Calculated properties

Bi₄CoAl₇O₁₈ in P2, No. 3, (001) surface, terminated by Bi (out of BiAl) over 2 O, Al (out of BiAl), O, O and Al₂O and, on the other side, terminated by Bi (out of BiAl) over 2 O, Al (out of BiAl), O, O and CoAlO by r2SCAN+U => mean surface energy 0.93 J/m², empty surface states below conduction bottom 0.92 eV, mean tensile surface stress averaged over directions 1.7 N/m
hexagonal Li3P in P63/mmc, Mg on Li's site, site 4f at 1/3 2/3 0.58, in the growth that favours it most by r2SCAN with HSE06 band edges => formation energy with Fermi level in mid gap -0.26 eV